{"compound": "Pb3Zr2TiO9", "space_group": "#8", "method": "r2SCAN meta-GGA", "remark": "signs depend on the cell's orientation", "electro-optic coefficient r11 [pm/V]": -18.7, "electro-optic coefficient r51 [pm/V]": 18.7, "electro-optic coefficient r42 [pm/V]": 13.5, "electro-optic coefficient r23 [pm/V]": 8.07, "electro-optic coefficient r33 [pm/V]": 5.86, "electro-optic coefficient r53 [pm/V]": 5.05}
{"compound": "C8H9NO9Zn", "space_group": "#2", "method": "r2SCAN+rVV10 shifted to the HSE06 gap", "long-wavelength refractive index": 1.76, "ε_inf": 3.11, "RI at 589 nm": 1.82, "birefringence Δn at long wavelengths": 0.332, "refractive-index anisotropy at 589 nm": 0.408, "Abbe number (ν_d)": 17}